First-principles data

formula; symmetry; case; method; result
NiMn₃Cr₂(PO₄)₆; P1; -; r2SCAN+U; bulk modulus 151 GPa
copper americium selenide CuAmSe₂; P3m1; -; r2SCAN; "field gradient Vzz (Cu) -1.28 ×10²¹ V/m²; field gradient's asymmetry (Cu) 0.00; quadrupole coupling size (Cu) 6.79 MHz; highest NQR line (Cu) 3.39 MHz"
Zr-Nb compound ZrNb₃; Immm; (010) face; r2SCAN; surface energy 1.93 J/m²
TaFeB; P-62m; (0001) surface, ending in Fe3B2 over Ta3B; r2SCAN; work function 4.14 eV